DFT results

MS-PBEl predicts that CaTiO3 in R-3 has a unit cell volume (hexagonal axes, 30 atoms) of 375.4 Å³.

r²SCAN gives Cs2SiF6 in P-3m1 a unit cell volume (Z = 1) of 157.0 Å³.

r²SCAN predicts that Sc6SiAs2Te3 in #12 has a unit cell volume of 551.5 Å³ and a number of formula units Z of 2.

r2SCAN+rVV10 predicts that PbHSBr in C2/m has a unit cell volume of 374.2 Å³ and a number of formula units Z of 4.

PBEsol gives NbMo3Al4 in #107 a unit cell volume of 248.1 Å³ and a number of formula units Z of 2.

SevenNet-0 (machine-learned potential) gives BaRuSbO6 in P312 a unit cell volume of 143.9 Å³ and a number of atoms in the cell of 9.

HSE06 predicts that KLiBeTe2 in P3m1 has a unit cell volume (5 atoms) of 135.1 Å³.

r2SCAN+rVV10 gives BiTeCl in P63mc a unit cell volume (6 atoms) of 198.4 Å³ and a volume per atom of 33.07 Å³.